Calculated properties

Au3Ag2In (P-6m2); DFT-r2SCAN; frequency of the lowest Γ-point optical mode (negative values denote imaginary frequencies) 29.60 cm^-1
InAlF6 (P-31c); DFT-r2SCAN; Al quadrupolar coupling magnitude 0.630 MHz; highest pure quadrupole resonance frequency of aluminum 0.189 MHz; electric field gradient Vzz at F 11.6 ×10²¹ V/m²; F quadrupolar asymmetry parameter ηQ 0.28
GaGeAsSe (P3m1); r2SCAN+rVV10 and r2SCAN; max. thickness-shear k² 0.2 %; maximum effective transverse piezoelectric coefficient e31,f 0.14 C/m²; maximum thin-film energy harvesting figure of merit 0.25 GPa
BaIn2Te2S2 (Cccm), at 600 K; r2SCAN+rVV10; a-axis lattice thermal conductivity of a single 100 nm grain 0.90 W/mK; lattice thermal conductivity κL of an individual 100 nm crystallite along the b axis 0.50 W/mK; lattice thermal conductivity κL of an individual 100 nm crystallite along the c axis 0.43 W/mK